{"formula": "Na3NpO4", "sg": "Fmmm, no. 69", "case": "237Np Mössbauer resonance", "xc": "DFT-r2SCAN", "Np isomer shift relative to NpAl2 [mm/s]": -34}
{"formula": "Cs3NpO4(OH)2·3H2O", "sg": "C2/c, no. 15", "case": "237Np Mössbauer resonance", "xc": "DFT-r2SCAN", "Np isomer shift relative to NpAl2 [mm/s]": -76, "e²qQ for Np [mm/s]": -124.65, "principal component of the electric field gradient at the neptunium site [×10²¹ V/m²]": -63.7, "Np-site field-gradient asymmetry parameter": 0.34}
{"formula": "CsPtNpS3", "sg": "Cmcm", "case": "237Np Mössbauer spectrum", "xc": "r2SCAN+rVV10", "Np isomer shift relative to NpAl2 [mm/s]": 2}
{"formula": "Na2NpSe3", "sg": "C2/m, no. 12", "case": "237Np Mössbauer resonance", "xc": "r2SCAN+rVV10", "Np isomer shift relative to NpAl2 [mm/s]": 1}